{"compound": "rhombohedral NbLuPb2O6", "space_group": "#146", "method": "DFT-r2SCAN", "cell volume V (hexagonal axes) [Å³]": 431.1, "number of formula units Z": 3}
{"compound": "orthorhombic Pt4Ti2HfSb4", "space_group": "#42", "method": "PET-OMat-S (machine-learned potential)", "cell volume V [Å³]": 980.7, "number of atoms in the cell": 44}
{"compound": "triclinic C8H12O4", "space_group": "#2", "method": "PET-OMAD-S+D3(BJ) (machine-learned potential)", "cell volume V (24 atoms) [Å³]": 185.5}
{"compound": "rock-salt NaF", "space_group": "Fm-3m", "method": "DFT-HSE06", "cell volume V (8 atoms) [Å³]": 99.68}
{"compound": "tetragonal GaInRbCsO4", "space_group": "#82", "method": "optB88-vdW", "cell volume V [Å³]": 306.1, "number of formula units Z": 2}
{"compound": "rhombohedral In2SeS", "space_group": "#160", "method": "DFT (LDA)", "cell volume V (hexagonal axes, 12 atoms) [Å³]": 278.0}
{"compound": "BaAuSi", "space_group": "P-6m2", "method": "WC", "cell volume V (3 atoms) [Å³]": 79.41}
{"compound": "hexagonal ZnAu", "space_group": "#194", "method": "DFT-PBEsol", "cell volume V (Z = 2) [Å³]": 72.33}
{"compound": "rhombohedral Ga4In3P4As3", "space_group": "#160", "method": "DFT-HSE06", "cell volume V (hexagonal axes) [Å³]": 996.7, "number of atoms in the cell": 42}
{"compound": "tetragonal SnAuPd", "space_group": "#107", "method": "AM05", "cell volume V (6 atoms) [Å³]": 106.0, "volume per atom [Å³]": 17.66}
{"compound": "monoclinic GaAl3GeSb2Te", "space_group": "#8", "method": "DFT-HSE06", "cell volume V [Å³]": 449.1, "number of atoms in the cell": 16}
{"compound": "tetragonal AlReWSi", "space_group": "#129", "method": "DFT-r2SCAN", "cell volume V [Å³]": 112.5, "number of atoms in the cell": 8}
{"compound": "rhombohedral AuLaO2", "space_group": "#166", "method": "TM", "cell volume V (hexagonal axes, Z = 3) [Å³]": 230.8, "volume per atom [Å³]": 19.24}
{"compound": "V6RhNi", "space_group": "Pm-3", "method": "DFT-PBEsol", "cell volume V (Z = 1) [Å³]": 101.6}
{"compound": "cubic cobalt", "space_group": "#225", "method": "DFT-PBEsol", "cell volume V (4 atoms) [Å³]": 41.88}
{"compound": "orthorhombic In8AuAg", "space_group": "#21", "method": "DFT-PBEsol", "cell volume V (Z = 2) [Å³]": 486.4}